bismuth(III) telluride (No. 5); GFN1-xTB (tight binding); unit cell volume (10 atoms): 305.4 Å³; volume per atom: 30.54 Å³
Sr2Au2PSb (Amm2); DFT-r2SCAN; unit cell volume: 310.3 Å³; number of formula units Z: 2
LuIr2 (Fd-3m); WC; unit cell volume: 411.7 Å³; number of atoms in the cell: 24; volume per atom: 17.16 Å³
wurtzite zinc(II) oxide (No. 186); BEEF-vdW; volume of the conventional unit cell (4 atoms): 50.38 Å³; volume per atom: 12.59 Å³
Pd6AgAu3Sn2 (Cm); DFT-HSE06; cell volume: 398.7 Å³; number of atoms in the cell: 24
Cu2HgSeSnTe3 (No. 8); DFT-PBEsol; unit-cell volume (Z = 2): 450.4 Å³
fcc elemental antimony; DFT-r2SCAN; unit cell volume (4 atoms): 108.6 Å³
AsGa3InP3 (No. 160); OFR2; unit cell volume (hexagonal axes): 525.2 Å³; number of formula units Z: 3
K4Ta6O17 (Cmmm); DFT-r2SCAN; unit cell volume: 710.1 Å³; number of formula units Z: 2; volume per atom: 13.15 Å³
CsTa3Te3 (No. 63); r2SCAN+rVV10; volume of the conventional unit cell (28 atoms): 933.8 Å³
Ge4Pb3S3Se4 (No. 160); DFT-PBEsol; conventional cell volume (hexagonal axes, 42 atoms): 972.7 Å³
ruthenium diselenide (No. 136); DFT-r2SCAN; unit cell volume (Z = 2): 121.8 Å³
Be2CsF5 (No. 150); DFT-PBE; volume of the unit cell: 138.0 Å³; number of atoms in the cell: 8; volume per atom: 17.25 Å³
KAg2 (Imma); DFT-PBEsol; volume of the conventional unit cell (12 atoms): 306.8 Å³
Ba2O6SbY (No. 148); DFT-PBEsol; volume of the unit cell (hexagonal axes, Z = 3): 444.3 Å³; volume per atom: 14.81 Å³
Ge2NiPt (No. 11); vdW-DF-cx; unit cell volume (Z = 2): 120.9 Å³; volume per atom: 15.11 Å³
AsLiS2Tm2 (No. 164); DFT-HSE06; conventional cell volume (6 atoms): 126.2 Å³
AsB2Bi3In2 (No. 5); DFT-PBEsol; cell volume: 407.7 Å³; number of formula units Z: 2
F2LuN2Sb (No. 115); DFT-PBE; volume of the unit cell (Z = 1): 77.45 Å³
MnO6Ti2Zn (No. 146); DFT-r2SCAN; unit cell volume (hexagonal axes, 30 atoms): 313.8 Å³
Si2VZr (No. 166); DFT-PBE; unit cell volume (hexagonal axes): 201.3 Å³; number of atoms in the cell: 12
GaH2N (No. 156); HSE06+D3; unit cell volume: 39.88 Å³; number of formula units Z: 1
AlBiS3 (No. 40); r2SCAN+rVV10; volume of the conventional unit cell: 513.4 Å³; number of formula units Z: 4
La2ThY (No. 123); DFT-PBEsol; volume of the conventional unit cell (Z = 1): 128.7 Å³